Computed values

monoclinic TaNO [C2/m, #12], biaxially strained by -1.2% in the (100) plane by DFT-PBEsol -> lowest zone-center optical phonon frequency (negative if imaginary) 70.88 cm⁻¹, orientationally averaged electronic relative permittivity εr,∞ 7.466, directionally averaged long-wavelength refractive index 2.732
ilmenite-type calcium stannate, n-type carriers by HSE06 with spin–orbit coupling -> maximum PF/τ at 300 K 2.6 ×10¹⁰ W/(m K² s), maximum PF/τ at 600 K 7.1 ×10¹⁰ W/(m K² s), maximum PF/τ at 900 K 13 ×10¹⁰ W/(m K² s)
orthorhombic CoMn2Hf3 [Pmmm, #47] by DFT-r2SCAN -> absolute local spin moment on Hf including SOC 0.15 Bohr magnetons, absolute local spin moment on Co including SOC 1.34 Bohr magnetons, net spin magnetic moment including spin–orbit interaction 2.13 μB per formula unit
hexagonal Mg3Y4 [P6/mmm, #191] by DFT-r2SCAN -> imaginary part of the dielectric constant due to interband transitions at 3 eV 4.4, imaginary part of the dielectric constant due to interband transitions at 5 eV 6.1